ordered CdSe0.5S0.5 in Pna2_1
functional: r2SCAN+rVV10
volume per atom: 27 Å³/atom